Compound	Symmetry	Functional	Result
CsRbRuF6	P312	HSE06	calculated least direct gap 2.53 eV
Tl<sub>2</sub>CdSiTe<sub>4</sub>	I-42m	HSE06	calculated least direct gap 1.06 eV
NaSH·H<sub>2</sub>O	C2/m	HSE06	calculated least direct gap 4.82 eV; calculated band gap with spin-orbit coupling 4.78 eV
NiCr<sub>3</sub>P<sub>6</sub>Te<sub>2</sub>O<sub>24</sub>	P1	HSE06	calculated least direct gap 2.65 eV; calculated band gap with spin-orbit coupling 2.09 eV